At the r²SCAN+rVV10 level, V11Ir intermetallic [#71] shows a cell volume of 315.1 Å³ and a number of formula units Z of 2.
At the PET-OMat-S (machine-learned potential) level, the lithium titanium carbide LiTi2C [#160] shows a unit-cell volume (hexagonal axes, Z = 3) of 183.1 Å³.
At the GGA-PBEsol level, the ruthenium niobium chromium nitride RuNb3CrN5 [#44] shows a unit cell volume (20 atoms) of 200.0 Å³.
At the r²SCAN+rVV10 level, Cs2Rb3Na2Ag8V5O20 [#121] shows a unit-cell volume (Z = 2) of 1268 Å³.
At the MACE-MPA-0 (machine-learned potential) level, the manganese rhodium telluride MnRhTe [#216] shows a cell volume V (12 atoms) of 233.2 Å³ and a volume per atom of 19.44 Å³.
According to r²SCAN, CaRhSiN [#129] has a unit-cell volume (8 atoms) of 125.0 Å³.
According to r²SCAN+rVV10, Rh2Al2Bi intermetallic [#11] has a unit-cell volume (Z = 16) of 1395 Å³.
At the DFT-LDA level, Be3CdZn2Se6 [P3m1] shows a unit cell volume of 237.2 Å³ and a number of formula units Z of 1.
At the GGA-PBEsol level, spinel Na2MoO4 shows a volume of the unit cell of 751.0 Å³, a number of atoms in the cell of 56 and a volume per atom of 13.41 Å³.
At the r²SCAN+rVV10 level, the calcium lanthanum bismuth oxide Ca2LaBiO6 [#148] shows a unit cell volume (hexagonal axes) of 457.5 Å³ and a number of formula units Z of 3.
At the PET-MAD-S 1.6 (machine-learned potential) level, CaAl2Ga4 intermetallic [#139] shows a conventional cell volume of 264.3 Å³ and a number of atoms in the cell of 14.
At the PET-OMat-S (machine-learned potential) level, K2Na2SiCN4 [#8] shows a conventional cell volume (20 atoms) of 372.8 Å³.
At the GGA-PBEsol level, MgLu3Y2 [P4/mmm] shows a volume of the conventional unit cell (Z = 1) of 167.1 Å³.
At the GGA-PBEsol level, Ti2RuPtBi2 [I-42d] shows a volume of the conventional unit cell (Z = 4) of 486.6 Å³.
At the r²SCAN level, Ag2SiSe3 [#36] shows a unit-cell volume of 593.7 Å³ and a number of atoms in the cell of 24.
According to GGA-PBEsol, Rh4As4Te3S [#8] has a cell volume V of 461.8 Å³ and a number of formula units Z of 2.
According to SevenNet-0 (machine-learned potential), CaTeF6 [Fm-3m] has a conventional cell volume of 666.6 Å³ and a number of formula units Z of 4.
According to rev-vdW-DF2, PmSI [#59] has a conventional cell volume of 216.9 Å³, a number of formula units Z of 2 and a volume per atom of 36.15 Å³.
At the GGA-PBEsol level, ZrHfPd2Si4 [Pm] shows a volume of the unit cell of 127.0 Å³ and a number of formula units Z of 1.
According to GGA-PBEsol, Ag2Cu3PdSn2 [Pm] has a unit cell volume (8 atoms) of 124.9 Å³.
At the PET-MAD-S 1.6+D3(BJ) (machine-learned potential) level, SiGe3S6Se2 [#1] (remark: doubtful: it relaxed to a cell whose proportions differ from the given one's by over 8%) shows a volume of the conventional unit cell of 324.9 Å³ and a number of formula units Z of 1.
At the r²SCAN+rVV10 level, the silver tin technetium selenide Ag32Sn7TcSe32 [#8] shows a unit cell volume (Z = 2) of 3465 Å³.
According to r²SCAN, Ba2NiPdZn6 intermetallic [#225] has a unit cell volume (Z = 4) of 886.8 Å³.
According to r²SCAN, the gadolinium magnesium oxide Gd2Mg2O5 [#2] has a unit-cell volume of 474.8 Å³ and a number of formula units Z of 4.